DFT results

At the AMSET without the carriers' screening of phonons (r2SCAN's bands fitted to HSE06's, with spin-orbit coupling) level, PtS2 (P-3m1) (temperature: 600, bands: hse06, carriers: holes, doping: 19) shows a relative contribution of polar optical phonons to hole scattering in the pure crystal at 600 K of 49 %, a polar optical phonon scattering rate of holes in the pure crystal at 600 K of 13.5 per ps and a Seebeck coefficient calculated with AMSET at 600 K and a hole concentration of 10¹⁹ cm⁻³ of 324 μV K⁻¹.